DFT results

K₂CdSiTe₄ (I4̄2m) | DFT (PBEsol) | volume of the conventional unit cell (16 atoms) 510.4 Å³
HfSi (Fm3̄m) | DFT (r2SCAN) | unit cell volume (Z = 4) 152.4 Å³
AgCu₅Sn₂ (Pm) | PET-OMAD-S (machine-learned potential) | cell volume 116.5 Å³ | number of formula units Z 1
ZnGa3 (P4/mmm) | DFT (r2SCAN) | unit-cell volume 67.67 Å³ | number of formula units Z 1
Y₅W₂O₁₂ (C2/m) | r2SCAN+U | volume of the unit cell 503.5 Å³ | number of atoms in the cell 38
MgCa3O4 (P-43m) | DFT (r2SCAN) | unit cell volume (Z = 1) 128.6 Å³ | volume per atom 16.07 Å³
CaBe₂Ge₂ (P4/nmm) | DFT (r2SCAN) | unit cell volume 158.3 Å³ | number of atoms in the cell 10 | volume per atom 15.83 Å³
AgNiO2 (P21/m) | DFT (r2SCAN) | cell volume (16 atoms) 186.2 Å³
Pb₇S₄Se₃ (R3̄m) | SevenNet-0 (machine-learned potential) | conventional cell volume (hexagonal axes, 42 atoms) 1191 Å³ | volume per atom 28.37 Å³
NbMnCoAl (F4̄3m) | PW91 | cell volume 210.0 Å³ | number of formula units Z 4
CrMnAsF (P42/nmc) | r2SCAN+rVV10 | unit cell volume (16 atoms) 239.8 Å³
BiInSe2Te (R-3m) | rev-vdW-DF2 | cell volume (hexagonal axes) 874.0 Å³ | number of atoms in the cell 30 | volume per atom 29.13 Å³
C₁₂H₁₂HgI₂N₂ (P1̄) | r2SCAN+rVV10 | unit cell volume 713.4 Å³ | number of formula units Z 2
CaMgSi2Al (I-4m2) | DFT (PBEsol) (remark: doubtful: two programs disagree under PBEsol) | cell volume V (10 atoms) 196.0 Å³
La₃Ag₄Sn₄ (Immm) | DFT (r2SCAN) | volume of the conventional unit cell 558.8 Å³ | number of atoms in the cell 22
SrCa₅Te₆ (C2/m) | hybrid DFT (HSE06) | unit cell volume 798.8 Å³ | number of atoms in the cell 24
CaCoAuSi2 (I-4m2) | PET-OMat-S (machine-learned potential) | unit-cell volume (Z = 2) 170.5 Å³
PbSn₅Te₆ (C2/m) | MACE-MPA-0 (machine-learned potential) | cell volume V (Z = 2) 797.0 Å³
AcAg₂BS₄ (I222) | DFT (r2SCAN) | cell volume V (16 atoms) 322.6 Å³
Na₂GeSe₃ (P2₁/c) | r2SCAN+rVV10 | conventional cell volume 621.1 Å³ | number of atoms in the cell 24
VWAgPt (Pmmm) | revTPSS | cell volume (Z = 1) 59.13 Å³
In₂TeS₅ (P1̄) | HSE06+D3 | volume of the conventional unit cell 744.6 Å³ | number of formula units Z 4
Mg(SCN)₂ (Pnnm) | DFT (r2SCAN) | cell volume 244.0 Å³ | number of formula units Z 2
KTlHfF₆ (P312) | DFT (PBEsol) | unit cell volume (9 atoms) 182.0 Å³